| Formula | Symmetry | System | Theory | Remark | Result |
|---|---|---|---|---|---|
| LaNiSb | P63/mmc | - | HSEsol | - | calculated band gap 0.00 eV |
| AgRuCl6 | R-3 | - | HSE06 | - | calculated band gap 1.03 eV |
| Hg2GeF8 | C2/m | - | r²SCAN | - | mean electron effective mass 0.43 electron masses |
| Cu2InAlS4 | I-4 | Cu_In, in the growth that favours it most | r2SCAN with HSE06 band edges | - | formation energy with Fermi level at valence band top (charge -2) 2.87 eV |
| HfMn3Ga8 | P3m1 | - | BLYP | - | net magnetic moment 0.85 μB per atom |
| Tb2SiI2 | P-3m1 | - | HSE06 | 4f levels left out | calculated band gap 0.32 eV |
| LaIn(PO4)2 | P-3 | - | r²SCAN | - | gap slope with pressure 31.5 meV/GPa; calculated gap slope with log volume -1.30 eV; calculated least direct gap slope with log volume -1.64 eV; hydrostatic bulk modulus 41.2 GPa |
| V4InC2As | P-6m2 | - | WC | - | calculated band gap 0.00 eV |
| Na3Ca3GaP4 | P63mc | - | r²SCAN | - | nearest neighbours (Ga–P) 2.37 Å; nearest neighbours (Na–P) 2.79 Å; nearest neighbours (Ca–P) 2.96 Å |
| Sr2Zn2O2TeS | P3m1 | - | r²SCAN | signs depend on the cell's orientation | Pockels coefficient (r33) -2.39 pm/V; Pockels coefficient (r51) -1.09 pm/V; Pockels coefficient (r13) -0.83 pm/V; Pockels coefficient (r22) 0.03 pm/V |
| Zr4Co4Si7 | I4/mmm | - | r²SCAN | - | shear modulus 127 GPa; Young's modulus 312 GPa |
| Ba3Au2Al3 | Cmcm | - | r²SCAN | - | wavelength (dip in reflectance) 600 nm; reflectance (dip in reflectance) 42 % |
| Sr2Mg6IrPt | Fm-3m | - | r²SCAN | - | volume 26.2 Å³ per atom |
| amorphous Zr1O1.71N0.19 on 4H-SiC | - | - | r2SCAN with hybrid band edges | a learned potential made the glass; this method failed a lab check: barrier for electrons | electron barrier 0.0140 eV |
| ZnTeSe (51.1% Se) | F-43m | randomly substituted solid solution | HSE06 | - | calculated band gap with spin-orbit coupling 1.93 eV; calculated gap bowing 1.11 eV |
| Ca2OsIO6 | C2/m | - | r²SCAN | - | sizes of spin moments (with spin-orbit coupling, Os) 0.34 μB |
| Ba4Rh3C5 | C2/m | - | r²SCAN | - | states at the Fermi level per eV per atom of its element (Ba 5d) 0.25; states at the Fermi level per eV per atom of its element (Rh 4d) 0.54; states at the Fermi level per eV per atom of its element (C 2p) 0.23 |
| YNi4Zn2 | I4/mmm | - | r²SCAN | - | formation energy -0.26 eV per atom |
| VAs2 | C2/m | - | r2SCAN+rVV10 | - | formation energy -0.47 eV per atom |
| ZnRu2O6 | P321 | - | HSE06 | - | calculated band gap 0.94 eV |
| MgGeAs2 | I-42d | - | r²SCAN | - | band edge's slope at 300 K (valence edge at a fixed lattice) 0.16 meV/K; band edge's zero point shift (valence edge at a fixed lattice) 22 meV; band edge's shift at 300 K (valence edge at a fixed lattice) 58 meV |
| CsNiO2 | Cmce | double counting: following, bands: pbesol, kelvin: 600 | PBEsol+DMFT at 600 K | - | magnetic ions' share of the states at the poorer edge of that gap 63 % |
| CoMoN2 | P63mc | - | HSE06 | doubtful | formation energy -0.35 eV per atom |
| Hf3PAs | Cmcm | - | PBEsol | - | formation energy -0.87 eV per atom |
| Ru3OsGa4Al4 | P4mm | - | r²SCAN | - | net magnetic moment 0.00 μB per atom |
| DySbI6 | C2 | - | r2SCAN+rVV10 | - | hole mass (at 7° from the normal to the bc plane) 0.80 m_e; hole mass (at 7° from c) 1.5 m_e; hole mass (along b) 1.9 m_e |
| SrAgAs | P63/mmc | - | r²SCAN | - | mean Bader basin volume (Sr) 19.3 Å³; mean Bader basin volume (Ag) 24.1 Å³; mean Bader basin volume (As) 31.3 Å³ |
| Ba3InO | Pm-3m | N_O, 25% N | r2SCAN-L | - | density of states within about 0.4 eV of the Fermi level 0.807 states/eV per atom |
| Mg2Rh5AlSi2 | P4/mbm | - | r²SCAN | - | volume 14.5 Å³ per atom |
| TeSe2 | Ama2 | light: 520, lifetime: 1, gap: HSE06, bands: semilocal | AMSET (on r2SCAN's bands) | - | mobility of electrons in the cell 29.6 cm²/(V s); mobility of holes in the cell 13.8 cm²/(V s) |
| K2MoOS3 | Pnma | - | r2SCAN+rVV10 | - | mean Bader charge (K) 0.85 e; mean Bader charge (Mo) 1.92 e; mean Bader charge (O) -0.98 e; mean Bader charge (S) -0.88 e |
| La2Ni3As4 | P-4m2 | - | r²SCAN | - | nearest neighbours (Ni–As) 2.35 Å; nearest neighbours (La–Ni) 3.10 Å |